First-principles data

formula	space group	functional	result
Zr3S4Se2	Cm	rVV10	unit cell volume (18 atoms) 433.9 Å³; volume per atom 24.11 Å³
Pb4CdS3Se2	No. 160	DFT-r2SCAN	unit cell volume (hexagonal axes, 30 atoms) 791.6 Å³; volume per atom 26.39 Å³
Al2TiS4	No. 164	r²SCAN+rVV10	unit cell volume (7 atoms) 141.0 Å³
Ti4MoB2HSe	No. 140	DFT-PBEsol	cell volume 412.6 Å³; number of formula units Z 4
Sc2NbZn	P4/mmm	DFT-r2SCAN	cell volume V (4 atoms) 78.05 Å³
hexagonal zinc thioindate	No. 186	DFT (LDA)	volume of the unit cell 306.0 Å³; number of formula units Z 2; volume per atom 21.86 Å³
MgZr3Zn2NiAl2	No. 38	PET-OMat-S (machine-learned potential)	unit cell volume 315.7 Å³; number of formula units Z 2; volume per atom 17.54 Å³
Te2O3ClF	No. 1	HSE06+D3	unit cell volume 260.4 Å³; number of formula units Z 2
B6AsP5	No. 157	DFT-r2SCAN	conventional cell volume 143.8 Å³; number of formula units Z 1
Ba2LuScAu2Te6	No. 12	optPBE-vdW	cell volume V 758.8 Å³; number of atoms in the cell 24; volume per atom 31.62 Å³
NiRuAl3	I4mm	DFT-PBEsol	unit-cell volume (Z = 2) 130.2 Å³
iron monoxide	No. 225	DFT-PBE	cell volume 80.06 Å³; number of atoms in the cell 8
BaSr2In6O12	No. 174	DFT-HSE06	conventional cell volume (21 atoms) 285.2 Å³
Ba4Sn2SiGe9	No. 8	PET-MAD-S 1.6 (machine-learned potential)	unit cell volume 844.9 Å³; number of formula units Z 2
tetragonal yttrium disilicide	-	DFT-PBEsol	unit cell volume (12 atoms) 224.0 Å³; volume per atom 18.67 Å³
HfZr3O8	Pmm2	PET-MAD-S 1.6 (machine-learned potential)	unit cell volume 135.1 Å³; number of formula units Z 1
FeCu2Pt	P4/mmm	MACE-MPA-0 (machine-learned potential)	cell volume V 52.87 Å³; number of formula units Z 1
Sn3Te2Se	No. 155	optPBE-vdW	volume of the unit cell (hexagonal axes) 574.7 Å³; number of formula units Z 3
ordered Cs0.5K3.5FeO3	No. 12	PBE+U	volume of the conventional unit cell 733.1 Å³; number of atoms in the cell 32
Li5VP2O9	No. 140	DFT-PBE	volume of the unit cell (68 atoms) 681.9 Å³
NbCu2Al3	No. 123	r²SCAN+SOC	volume of the unit cell 84.73 Å³; number of formula units Z 1; volume per atom 14.12 Å³
Y4Ir7Si6	No. 229	PET-OMAD-S (machine-learned potential)	unit cell volume (Z = 2) 549.7 Å³
Y4NiAu3	No. 25	DFT-r2SCAN	volume of the unit cell (Z = 1) 183.4 Å³
ordered Ga0.6Al0.4Sb	No. 5	DFT (LDA)	unit-cell volume 560.5 Å³; number of atoms in the cell 20